Calculated properties

Hf₂S₃ [C2/m, monoclinic] was studied in r2SCAN+D3(BJ), where its cell volume equals 388.9 Å³, its number of formula units Z equals 4 and its volume per atom equals 19.45 Å³.

Within DFT-PBEsol, TaNbN₂ [Imm2, orthorhombic] is found to have a cell volume of 85.19 Å³, a number of formula units Z of 2 and a volume per atom of 10.65 Å³.